First-principles data

We ran DFT (LDA) on hexagonal MnNiGe (manganese nickel germanide) (P6₃/mmc) (remark: other calculations of this phase find no net moment) and found that its total spin moment per formula unit is 2.37 μB.

We ran DFT-HSE06 on Cu2SeBr (I-42d) and found that its total spin moment per formula unit is 0.99 μB.

We ran DFT-r2SCAN on tetragonal RuGdSiH (P4/nmm) and found that its total spin moment per formula unit is 7.11 μB.

We ran DFT-PBEsol on hexagonal HfVSi (hafnium vanadium silicide) (P6̄2m) and found that its total spin moment per formula unit is 0.45 μB.

When orthorhombic intermetallic La₂Y₃ (Pnma) is calculated with DFT-r2SCAN, the total spin moment per formula unit is 0.00 μB.

We ran r2SCAN+D4 on rhombohedral Bi₂Sb₂PoSe₂ (R3̄m) and found that its total spin moment per formula unit is 0.00 μB.

When tetragonal UCuSb₂ (uranium copper antimonide) (P4/nmm) is calculated with DFT (LDA) (remark: another spin order may be lower), the total spin moment per formula unit is 2.29 μB.

When monoclinic BaScSb₂ (barium scandium antimonide) (P2₁/c) is calculated with optB86b-vdW, the total spin moment per formula unit is 0.00 μB.

When triclinic V₂SiO₅ (P1̄) is calculated with DFT-r2SCAN (remark: the magnetic order is undecided), the total spin moment per formula unit is 0.00 μB.

When cubic In₂O (indium oxide) (Pn3̄m) is calculated with DFT-r2SCAN, the total spin moment per formula unit is 0.00 μB.

When monoclinic MnI₂ (manganese iodide) (C2/m) is calculated with SCAN, the total spin moment per formula unit is 0.00 μB.

We ran DFT-r2SCAN on trigonal NaLiTa₂S₄ (sodium lithium tantalum sulfide) (P3̄m1) and found that its total spin moment per formula unit is 0.00 μB.

When Ga3TiO6 (C2/m) is calculated with r2SCAN+U, the total spin moment per formula unit is 0.00 μB.

When cubic Fe₃Ge (iron germanide) (Pm3̄m) is calculated with DFT (LDA), the total spin moment per formula unit is 5.60 μB.

We ran DFT-HSE06 on monoclinic Si₅C₂N₄ (Cm) and found that its total spin moment per formula unit is 0.00 μB.

When trigonal CrWSi₄C₆ (P3m1) is calculated with DFT-PBEsol (remark: another spin order may be lower), the total spin moment per formula unit is 1.89 μB.

We ran DFT-r2SCAN on tetragonal intermetallic Ni₄IrPd₃ (P4/mmm) and found that its total spin moment per formula unit is 5.53 μB.

When BiAlWO6 (P31c) is calculated with DFT-r2SCAN, the total spin moment per formula unit is 0.00 μB.

We ran DFT-r2SCAN on IrCu2 (C2/m) and found that its total spin moment per formula unit is 0.00 μB.

We ran r2SCAN+rVV10 on Sc2S3 (R-3c) and found that its total spin moment per formula unit is 0.00 μB.

We ran r2SCAN+rVV10 on orthorhombic ScO₂H (Cmc2₁) and found that its total spin moment per formula unit is 0.00 μB.

When rhombohedral Ti₂RuFeO₆ (titanium ruthenium iron oxide) (R3) is calculated with AM05 (remark: another spin order may be lower), the total spin moment per formula unit is 4.0 μB.

When hexagonal FeSe (iron selenide) (P6₃/mmc) is calculated with LDA+SOC (remark: other calculations of this phase find no net moment), the total spin moment per formula unit is 1.51 μB.

When La17Sn6MoO36 (P1) is calculated with DFT-r2SCAN (remark: the magnetic order is undecided), the total spin moment per formula unit is 3.0 μB.

When tetragonal Cs₂InAlO₄ (cesium indium aluminum oxide) (I4̄) is calculated with DFT-HSE06, the total spin moment per formula unit is 0.00 μB.

We ran DFT-HSE06 on trigonal MgAs₂O₆ (P3̄1m) and found that its total spin moment per formula unit is 0.00 μB.

We ran DFT-r2SCAN on Sc7Au2Se2 (Imm2) and found that its total spin moment per formula unit is 2.12 μB.

We ran vdW-DF-C09 on SbVS4 (P63/mmc) (remark: another spin order may be lower) and found that its total spin moment per formula unit is 0.89 μB.

We ran r2SCAN+rVV10 on orthorhombic BiSeBr (Pmn2₁) and found that its total spin moment per formula unit is 0.00 μB.

We ran DFT-r2SCAN on rock-salt YP and found that its total spin moment per formula unit is 0.00 μB.

We ran r2SCAN+U on Fe5Sn(PO4)6 (R3) and found that its total spin moment per formula unit is 4.00 μB.

We ran DFT-r2SCAN on cubic BaPaP₂ (barium protactinium phosphide) (Fd3̄m) (remark: the magnetic order is undecided) and found that its total spin moment per formula unit is 0.69 μB.